First-principles data

Compound & Symmetry & Functional & Remark & Configurational energy (P4/mmm ordering taken as zero) [meV/atom] \\
\hline
SrLa$_3$Mg$_4$ & I4/mmm & r2SCAN+SOC & doubtful: it includes the strain energy of another functional's geometry & -2.442 \\
AuAgSn$_4$ & Imma & DFT-r2SCAN & doubtful: the cells may differ in a second way, such as a distortion that only some of them made, so their differences needn't come from the stated change & -3.638 \\